Simulation summary

Crystal & Space group & Functional & Result \\
\hline
In₄Ga₂N₃As₃ & P3m1 & HSE06 & D(E) averaged from about 0.4 eV below to about 0.4 eV above E_F 0.093 states/eV per atom \\
CuZnCoF₆ & C2/c & r2SCAN+U & net spin moment 0.0 μ_B/atom \\